Simulation summary

crystal	space group	system	functional	remark	thermoelectric power at 900 K and a carrier density of 1e+18 cm⁻³ [μV K⁻¹]	thermoelectric power at 900 K and a carrier density of 1e+19 cm⁻³ [μV K⁻¹]	thermoelectric power at 900 K and a carrier density of 1e+20 cm⁻³ [μV K⁻¹]	thermoelectric power at 900 K and a carrier density of 1e+21 cm⁻³ [μV K⁻¹]
KH3FPO4	P2_1/c	hole-type charge carriers	r2SCAN + spin-orbit coupling	The holes are so heavy that they may hop rather than move in bands, which the calculation assumes	814	616	417	218